Calculated properties

When Li18ZnNi3Mn4(CO3)8F18 [P-1] is calculated with a learned potential, quasi-harmonic to first order, at constant pressure, without any electrons' part, on a structure that the potential relaxed and DFT didn't, the heat capacity at constant pressure at 300 K by a learned potential is 1353 J/(mol K). When WNi2 [Immm] is calculated with PBEsol+DMFT, the electronic heat capacity coefficient γ is 5.025 mJ/(mol K²). We ran r2SCAN meta-GGA on MnPd<sub>4</sub>Te [#12] and found that its energy above hull is 88 meV/atom, its cohesive energy is 3.97 eV/atom, its states at Fermi level is 0.37 per eV per atom, its unenhanced Sommerfeld coefficient is 5.22 mJ/(mol K²), its density is 10.44 g/cm³ and its formation energy with spin-orbit coupling is -0.310 eV/atom. When Cu<sub>9</sub>ZnGa<sub>2</sub> [#123] is calculated with r2SCAN meta-GGA, the energy above hull is 8 meV/atom, the cohesive energy is 3.60 eV/atom, the states at Fermi level is 0.28 per eV per atom, the unenhanced Sommerfeld coefficient is 7.8 mJ/(mol K²) and the density is 8.91 g/cm³. When indium(III) fluoride (InF3) [#167] is calculated with r2SCAN meta-GGA, the isochoric heat capacity (50 K) is 20.8 J/(mol K), the isochoric heat capacity (100 K) is 46.0 J/(mol K), the isochoric heat capacity (200 K) is 73.2 J/(mol K), the isochoric heat capacity (298 K) is 84.8 J/(mol K), the isochoric heat capacity (600 K) is 95.6 J/(mol K) and the isochoric heat capacity (1000 K) is 98.0 J/(mol K). Experiment gives it a heat capacity of 92 J/(mol K) (298 K). When LaYPd [#14] is calculated with r2SCAN meta-GGA, the energy above hull is 44 meV/atom, the cohesive energy is 4.62 eV/atom, the states at Fermi level is 0.94 per eV per atom, the unenhanced Sommerfeld coefficient is 6.63 mJ/(mol K²) and the density is 6.48 g/cm³. We ran r2SCAN meta-GGA on AlB2-type chromium diboride (CrB2) and found that its energy above hull is 0.0 meV/atom, its cohesive energy is 5.64 eV/atom, its states at Fermi level is 0.37 per eV per atom, its unenhanced Sommerfeld coefficient is 2.58 mJ/(mol K²) and its density is 5.21 g/cm³. In experiments on CrB2 (P6/mmm), the Sommerfeld coefficient is 13.59 mJ/(mol K²) and the density is 5.22 g/cm³ (pycnometry). When ScAg<sub>2</sub> [#139] is calculated with r2SCAN meta-GGA, the energy above hull is 0.0 meV/atom, the cohesive energy is 3.55 eV/atom, the states at Fermi level is 0.37 per eV per atom, the unenhanced Sommerfeld coefficient is 2.61 mJ/(mol K²) and the density is 7.78 g/cm³. We ran r2SCAN+rVV10 on La<sub>26.4</sub>Hf<sub>11.3</sub>O<sub>62.3</sub> glass (remark: a learned potential made the glass) and found that its vibrational entropy at 300 K is 3.01 k_B per atom and its zero-point energy is 53.6 meV/atom. When Mg<sub>4</sub>ZnSn [#166] is calculated with r2SCAN meta-GGA, the energy above hull is 95 meV/atom, the cohesive energy is 2.01 eV/atom, the states at Fermi level is 0.37 per eV per atom, the unenhanced Sommerfeld coefficient is 5.28 mJ/(mol K²), the density is 3.24 g/cm³ and the formation energy with spin-orbit coupling is -0.078 eV/atom. When body-centered cubic palladium (Pd) is calculated with PBEsol+DMFT, the electronic heat capacity coefficient γ is 3.579 mJ/(mol K²). Experiment gives Pd (Fm-3m) a Sommerfeld coefficient of 9.42 mJ/(mol K²) (low-temperature calorimetry). We ran r2SCAN meta-GGA on LaPdSbO<sub>6</sub> [#149] and found that its vibrational entropy (50 K) is 13.5 J/(mol K), its vibrational entropy (100 K) is 45.9 J/(mol K), its vibrational entropy (200 K) is 113.4 J/(mol K), its vibrational entropy (298 K) is 173.7 J/(mol K), its vibrational entropy (600 K) is 306.9 J/(mol K) and its vibrational entropy (1000 K) is 415.8 J/(mol K). We ran r2SCAN meta-GGA on Rb<sub>4</sub>NaHg<sub>3</sub>F<sub>12</sub> [#229] and found that its energy above hull is 1 meV/atom, its cohesive energy is 3.07 eV/atom, its states at Fermi level is 0.26 per eV per atom, its unenhanced Sommerfeld coefficient is 12.2 mJ/(mol K²), its density is 5.54 g/cm³ and its formation energy with spin-orbit coupling is -2.264 eV/atom. We ran r2SCAN meta-GGA on Ag<sub>4</sub>Ga<sub>3</sub>Al [#12] and found that its energy above hull is 75 meV/atom, its cohesive energy is 2.91 eV/atom, its states at Fermi level is 0.30 per eV per atom, its unenhanced Sommerfeld coefficient is 5.68 mJ/(mol K²) and its density is 8.20 g/cm³. We ran PBEsol+DMFT on NiRu<sub>2</sub>Cu<sub>2</sub>Al<sub>5</sub> [#8] and found that its electronic heat capacity coefficient γ is 11.40 mJ/(mol K²). When Hf2TcRu [Fm-3m] is calculated with r2SCAN meta-GGA, the energy above hull is 0.0 meV/atom, the cohesive energy is 7.02 eV/atom, the states at Fermi level is 0.54 per eV per atom, the unenhanced Sommerfeld coefficient is 5.08 mJ/(mol K²), the density is 13.62 g/cm³ and the formation energy with spin-orbit coupling is -0.711 eV/atom.